First-principles data

| Compound | Space group | Functional | Result |
|---|---|---|---|
| tetragonal BiCoO3 | P4mm | r2SCAN+U | G 39.2 GPa; Young's modulus 102 GPa; Poisson coefficient 0.31; density 7.95 g/cm^3; inverse volume compressibility 82.4 GPa; elastic anisotropy index Aᵁ 2.0 |
| Hf3C2S | P63/mmc | r²SCAN | G 145 GPa; Young's modulus 349 GPa |
| Cd2AlAsS2 | Imm2 | r2SCAN+rVV10 | G 23 GPa; Young's modulus 62 GPa |
| AgS<sub>2</sub>O<sub>6</sub>F<sub>2</sub> | P-1 | r2SCAN+rVV10 | G 10.0 GPa; Young's modulus 25.8 GPa; Poisson coefficient 0.29; density 3.29 g/cm^3; inverse volume compressibility 19.2 GPa; elastic anisotropy index Aᵁ 2.6 |
| ZrTiSnO<sub>6</sub> | P4<sub>2</sub>nm | r²SCAN | G 103 GPa; Young's modulus 266 GPa; Poisson coefficient 0.30; density 5.54 g/cm^3; inverse volume compressibility 213 GPa; elastic anisotropy index Aᵁ 1.5 |
| In<sub>2</sub>UO<sub>6</sub> | P321 | r²SCAN | G 46 GPa; Young's modulus 126 GPa |
| MnFe<sub>3</sub>Al | P2<sub>1</sub>/c | r²SCAN | G 69.0 GPa; Young's modulus 174 GPa; Poisson coefficient 0.26; density 6.58 g/cm^3; inverse volume compressibility 123 GPa; elastic anisotropy index Aᵁ 2.9 |
| Mn<sub>2</sub>ZnGa | P4/mmm | r²SCAN | G 57 GPa; Young's modulus 142 GPa |